First-principles data

Q: What does DFT (PBE) give for LaIrPtBeSi in P4/nmm?
A: The average volume per atom is 17.2 Å^3/atom.